Calculated properties

spin-polarised G0W0 from HSE06 gives rhombohedral CdNi3XeO8 (R-3m) (start: HSE06) a separation between the conduction band edge and the lowest unoccupied d level in G₀W₀ starting from HSE06 of 2.24 eV.